Calculated properties

formula & space group & system & theory & remark & result \\
\hline
Cu4HF3 & Pm-3m & - & HSE & - & volume 11.1 Å³/atom \\
Pd₂NdGe₂ & #139 & - & r²SCAN & - & states at the Fermi level 0.48 per eV per atom \\
Al₂Zn₁₀Ca & #69 & - & r²SCAN & - & field gradient Vzz (Ca) 0.58 ×10²¹ V/m²; field gradient's asymmetry (Ca) 0.20; quadrupole coupling size (Ca) 0.576 MHz; highest NQR line (Ca) 0.123 MHz; field gradient Vzz (Al) 0.47 ×10²¹ V/m²; field gradient's asymmetry (Al) 0.73 \\
Zn₅Rh₈B₄ & #65 & - & r²SCAN & - & plasma frequency 3.88 eV; rms Fermi velocity 5.61 ×10⁵ m/s; resistivity times mean free path 19.3 ×10⁻¹⁶ Ω m²; lowest plasma frequency 2.77 eV; highest plasma frequency 4.88 eV; resistivity times mean free path along best axis 12.2 ×10⁻¹⁶ Ω m² \\
NiFe₅ & #123 & - & r²SCAN & not the ground state & lowest optical phonon at the zone centre (negative if imaginary) 77.77 cm⁻¹ \\
shandite Sn₂Rh₃S₂ & #166 & (01-12) surface plane, terminated by RhSn₂ over S & r²SCAN & - & work function 4.33 eV \\
NiPt₃Fe₄ & #47 & - & MACE-MPA-0 (machine-learned potential) & without LO-TO splitting & top optical phonon 218 cm-1 \\
Pu₂YRb₃O₉ & #156 & - & r²SCAN & - & energy above hull 51 meV/atom; cohesive energy 5.27 eV/atom; density 6.81 g/cm³; formation energy with spin-orbit coupling -2.771 eV/atom \\
Mn₂KCs₂Br₇ & #139 & - & r2SCAN+U+rVV10 & - & energy above hull 43 meV/atom; density 4.06 g/cm³ \\
C₁₆H₁₂N₂O₈Zn & #43 & - & r2SCAN+rVV10 & - & energy of formation -0.45 eV/atom \\
Sn₂SrS₃ & #14 & - & r2SCAN+rVV10 & - & volume 25.9 Å³/atom \\
IrHoGe₂ & #71 & at 600 kelvin & r²SCAN & - & median free path (heat carriers) 26 nm; median speed (heat carriers) 2.1 km/s; median lifetime (heat carriers) 11 ps \\
diantimony trisulfide (Sb₂S₃) & #12 & (20-1) surface plane, terminated by Sb over Sb and S, from the bulk band edges & r2SCAN+rVV10 & - & surface ionization energy 5.20 eV \\
Al₄Rh₂MoNb & #115 & - & r²SCAN & - & density of states within about 0.2 eV of the Fermi level 0.672 states/eV per atom \\
Hf5GaSb3 & P63/mcm & neutral Sb vacancy, Sb-rich & r²SCAN & - & unrelaxed formation energy 3.48 eV \\
Zn2Ge2As3P & C2 & V on Zn's site & HSE & - & transition level above valence band (+1/0) 0.62 eV; transition level below conduction band (+1/0) 0.73 eV \\